First-principles data

formula & symmetry & functional & result \\
\hline
thiospinel zinc thiochromite & - & DFT (PBEsol) & unit cell volume 964.5 Å³; number of formula units Z 8 \\
BaSnNbN3 & P21/c & r²SCAN+rVV10 & volume of the conventional unit cell 409.7 Å³; number of atoms in the cell 24 \\